Compound  Space group  Case  Functional  Result
La3Zn2In3  Cmcm, No. 63  -  DFT (r2SCAN)  CIELAB lightness L* 79; colour parameter a* -1; b* 2; CIELAB chroma C* 2
Pb8Fe3F24  P-1, No. 2  -  r²SCAN+U  magnetic moment per atom 0.17 Bohr magnetons per atom
Ba2CuFe2F14  C2/c, No. 15  -  r²SCAN+U  ⟨q_Bader⟩(Ba) 1.78 e; ⟨q_Bader⟩(Cu) 1.74 e; ⟨q_Bader⟩(Fe) 2.18 e; ⟨q_Bader⟩(F) -0.69 e
FeVMoO7  P-1, No. 2  (1 0 0)-oriented surface, outermost layer O, subsurface O and Fe  r²SCAN+U  γ_surf 0.48 J/m2